Formula, Space group, Theory, Result
tetragonal Al4Co5Ge, No. 123, GGA-PBEsol, cell volume 113.6 Å³; number of formula units Z 1
hexagonal N8Si3Zr3, No. 174, MACE-MPA-0 (machine-learned potential), unit cell volume 189.6 Å³; number of formula units Z 1
monoclinic HNaO, No. 11, PET-OMat-S (machine-learned potential), unit cell volume 67.53 Å³; number of atoms in the cell 6; volume per atom 11.25 Å³
tetragonal O6Pb2RuSn, No. 123, MACE-MPA-0 (machine-learned potential), unit cell volume 134.5 Å³; number of atoms in the cell 10
RbKI2O6, Pm, vdW-DF3-opt2, cell volume 176.4 Å³; number of atoms in the cell 10; volume per atom 17.64 Å³
Ba3ScTi2O9, P-3m1, GGA-PBEsol, cell volume 196.4 Å³; number of atoms in the cell 15; volume per atom 13.09 Å³
orthorhombic InK2NiP2, No. 64, GGA-PBE, cell volume 1163 Å³; number of atoms in the cell 48
monoclinic CoHfNiSi2, No. 12, GGA-PBEsol, unit cell volume (Z = 4) 261.8 Å³